Calculated properties

Calculations on Cs4H2ClF (#74) with HSE06 hybrid DFT yield a calculated smallest direct gap of 4.32 eV and a calculated band gap with SOC of 4.24 eV.
Calculations on DyYCu2O2Se2 (#99) with r2SCAN meta-GGA yield an in-plane electron effective mass m*_ab of 0.25 mₑ and a c-axis electron effective mass of 0.42 mₑ.
With r2SCAN meta-GGA, we obtain for Y3Mg3Cu2Au (#189) a wavelength of the reflectance dip of 420 nm and a reflectivity at the dip of 49 %.
Calculations on AgCuGeSe3 (#9) (without spin polarization) with r2SCAN+rVV10 yield a theoretical density of 5.76 g/cm^3, an atomization energy per atom of 3.49 eV per atom and a N(E_F) of 0.003 per eV per atom.
With HSE06 hybrid DFT, we obtain for CaZn4Se5 (I-4m2) a theoretical density of 4.576 g/cm^3, a mean distance to the closest neighbouring atom of 2.515 Å, an a of 4.114 Å, a cell length c of 29.87 Å and an average Ca-site bond length (4 nearest neighbors) of 2.797 Å.
Calculations on NiSb2 (010)/Ag2MoO4 (110) with r2SCAN+rVV10 with HSE06 band edges (remark: this method failed a lab check: a barrier's change between two metals on one substrate) yield a Schottky barrier Φ_n of 1.78 eV and a Schottky barrier Φ_p of 1.72 eV.
Calculations on Dy5Zn3 (P4/mmm) with r2SCAN meta-GGA (remark: 4f moments left out; the magnetic order is undecided) yield a largest atom-resolved magnetic moment of 0.14 μ_B, a magnetization of 0.08 T, a magnitude of the spin polarisation of the Fermi-level density of states of 3 % and a FM stabilisation energy against the most favourable competing order of 3 meV per magnetic atom.
With r2SCAN meta-GGA, we obtain for Ca3NiAl3Ge2 (#189) a ⟨q_Bader⟩(Ca) of 1.32 e, a ⟨q_Bader⟩(Ni) of -1.78 e, a ⟨q_Bader⟩(Al) of 0.62 e and a ⟨q_Bader⟩(Ge) of -2.03 e.
With PET-OMat-S (machine-learned potential), we obtain for MnAu2Ga (#225) a bulk modulus K of 106 GPa.
Calculations on AgSeO4 (#62) with r2SCAN shifted to the HSE06 gap yield a calculated blueshift of the absorption onset from the bandgap of 0.11 eV, an E_onset (direct absorption, α = 10/μm) of 2.19 eV, a linear absorption coefficient (direct transitions, 589 nm) of 0.00 per μm and a photovoltaic efficiency limit of a 0.5 μm film from direct optical transitions of 18.7 %.
Calculations on Sr2Ir4ZnGe3 (P-4m2) with r2SCAN meta-GGA yield a per-atom electron population of the occupied Ir(5d) states of 8.3, an Ir 5d-band center vs. E_F (occupied states) of -2.77 eV, a per-atom electron population of the occupied Zn(3d) states of 10, a Zn 3d-band center vs. E_F (occupied states) of -7.30 eV, a per-atom electron population of the occupied Ge(4s) states of 1.5 and a Ge 4s-band center vs. E_F (occupied states) of -9.47 eV.
With r2SCAN meta-GGA, we obtain for the ZrCuGa (0001) surface (#194) an E_surf of 1.85 J/m2.